First-principles data

CsAlAsH (P3m1)
functional: PBEsol
unit-cell volume (Z = 1): 96.76 Å³